crystal & symmetry & theory & result \\
\hline
Ga$_2$Ni$_2$MgLa & C2/m & DFT (PBEsol) & unit-cell volume (Z = 2) 210.8 Å³ \\
YMg$_2$SbO$_6$ & R3 & DFT (r2SCAN) & volume of the unit cell (hexagonal axes, 30 atoms) 349.4 Å³; volume per atom 11.65 Å³ \\
Pt$_4$PdNiGe$_3$ & Pm & DFT (PBE) & unit cell volume 138.4 Å³; number of formula units Z 1 \\
27R-SiC & R3m & PET-MAD-S 1.6 (machine-learned potential) & unit cell volume (hexagonal axes, 54 atoms) 559.2 Å³ \\